Calculated properties

Formula  Symmetry  Theory  Theoretical minimum direct energy gap [eV]  Theoretical band gap with SOC [eV]
orthorhombic Bi₂Sn₂Mg₇  No. 65  r2SCAN  0.13  0.00